Simulation summary

Al2Ge2O7 [No. 96]
functional: MACE-MPA-0 (machine-learned potential)
unit cell volume (Z = 4): 487.7 Å³

Ti3ZrS8 [No. 10]
functional: PBE+D3(BJ)
unit cell volume: 226.6 Å³
number of formula units Z: 1
volume per atom: 18.89 Å³

Ti2Ta5Hf [No. 139]
functional: DFT-HSE06
unit cell volume: 292.2 Å³
number of atoms in the cell: 16

3C-Ag
functional: HSEsol+SOC
unit cell volume (4 atoms): 67.30 Å³

SrLaGa4 [No. 119]
functional: rMS-RPBEl
unit cell volume (Z = 2): 298.7 Å³

calcite-type NiCO3
functional: DFT-PBE
unit cell volume (hexagonal axes, Z = 6): 276.9 Å³
volume per atom: 9.230 Å³

KCmNb6Cl18 [R3]
functional: r2SCAN+rVV10
unit cell volume (hexagonal axes): 1897 Å³
number of atoms in the cell: 78
volume per atom: 24.32 Å³

Tl2CuF8 [No. 12]
functional: DFT-r2SCAN
unit cell volume (Z = 2): 288.4 Å³

CdHg3S2Te2 [R3m]
functional: DFT-PBEsol
unit cell volume (hexagonal axes, 24 atoms): 711.8 Å³
volume per atom: 29.66 Å³

Hf3ZrNb2N6 [No. 164]
functional: MACE-MPA-0 (machine-learned potential)
unit cell volume: 138.7 Å³
number of atoms in the cell: 12

Sr(BF4)2 [C2/m]
functional: DFT-r2SCAN
unit cell volume (Z = 2): 260.3 Å³

HfTi2SiO8 [No. 59]
functional: DFT-PBEsol
unit cell volume (24 atoms): 247.0 Å³
volume per atom: 10.29 Å³

Pb2SrCaTi4O12 [No. 139]
functional: DFT (LDA)
unit cell volume: 459.0 Å³
number of atoms in the cell: 40
volume per atom: 11.47 Å³

CeB4 [No. 127]
functional: revPBE
unit cell volume (Z = 4): 212.6 Å³

TiZrSn2Bi2 [P4mm]
functional: DFT (LDA)
unit cell volume (6 atoms): 136.7 Å³

LiMoN2H3 [No. 187]
functional: vdW-DF3-opt2
unit cell volume: 63.49 Å³
number of atoms in the cell: 7

GaAlAsSb [Pmm2]
functional: SCAN
unit cell volume (4 atoms): 102.8 Å³
volume per atom: 25.71 Å³

La3LuS4TeSe [No. 1]
functional: DFT-HSE06
unit cell volume: 327.5 Å³
number of atoms in the cell: 10

Bi2Sc6N3S2 [No. 164]
functional: DFT-r2SCAN
unit cell volume: 225.8 Å³
number of formula units Z: 1
volume per atom: 17.37 Å³

C40 HfSn2
functional: DFT-PBE
unit cell volume: 204.4 Å³
number of formula units Z: 3
volume per atom: 22.71 Å³

Hf3S2Se3Te [Cm]
functional: r2SCAN+D3(BJ)
unit cell volume (18 atoms): 454.7 Å³

MgLa2CoAg [No. 123]
functional: DFT-r2SCAN
unit cell volume (5 atoms): 133.0 Å³

VMn6Al5 [No. 71]
functional: DFT-r2SCAN
unit cell volume (Z = 2): 335.0 Å³

Zn15In [No. 187]
functional: DFT-r2SCAN
unit cell volume: 248.5 Å³
number of atoms in the cell: 16

Hg9O2F14 [No. 147]
functional: r2SCAN+rVV10
unit cell volume: 378.8 Å³
number of atoms in the cell: 25

Co3S4 [Fd-3m]
functional: revTPSS
unit cell volume (56 atoms): 809.8 Å³
volume per atom: 14.46 Å³

cuprite Cu2O
functional: rigid-ion Morse (force field)
unit cell volume (Z = 2): 77.87 Å³

PtCuGaAl [No. 216]
functional: DFT-r2SCAN
unit cell volume (16 atoms): 221.5 Å³

Mg3Sb2 [No. 142]
functional: DFT-r2SCAN
unit cell volume (Z = 32): 4707 Å³

K5H4F [No. 71]
functional: DFT-PBEsol
unit cell volume (20 atoms): 422.3 Å³

Sc5InN6 [P2/m]
functional: DFT-r2SCAN
unit cell volume: 139.1 Å³
number of formula units Z: 1

hcp Hf [No. 194]
functional: PET-OMat-S (machine-learned potential)
unit cell volume: 44.79 Å³
number of atoms in the cell: 2
volume per atom: 22.40 Å³